First-principles data

HSE12s run on Rh7Zn [Fm-3m] (remark: without LO-TO splitting) finished: maximum zone-center phonon frequency (no LO-TO splitting) = 258 cm^-1
r2SCAN shifted to the HSE06 gap run on CaEuF8Na2 [I-4m2] finished: calculated offset of the absorption onset above the band gap = 0.23 eV, energy at which direct absorption first reaches 10 per micrometre = 0.87 eV, linear absorption coefficient (direct transitions, 589 nm) = 9.1 per μm, η_max of an ideal 0.5 μm thick solar cell (direct transitions only) = 15.5 %
r2SCAN run on BaCu2N4Sr4 [P4/ncc] finished: modulus of rigidity = 25.9 GPa, Young's modulus E = 67.4 GPa, Poisson's ratio ν = 0.30, density = 4.63 g/cm^3, modulus of hydrostatic compression = 55.9 GPa, elastic anisotropy index Aᵁ = 0.28
r2SCAN+rVV10 with HSE06 band edges run on AsInS3 [Pnma], substitutional F on the S site (FS), 4c site (0.0, 0.25, 0.88), most favorable growth conditions for this defect (remark: further charges may be stable) finished: defect formation energy ΔHD,q (q = +1, EF = EV) = -0.99 eV